Formula; Symmetry; Method; Result
SrB₂C₂; I4/mcm; DFT-PBEsol; unit cell volume (20 atoms) 231.9 Å³
YbPd₂Si (ytterbium palladium silicide); Pnma; DFT-r2SCAN; "unit cell volume 277.8 Å³; number of atoms in the cell 16"
Y₂O₂Se; P3̄m1; DFT-HSE06; cell volume (5 atoms) 85.95 Å³
sarrabusite (Pb₅Cu(SeO₃)₄Cl₄); -; r2SCAN+U; unit cell volume (Z = 4) 1883 Å³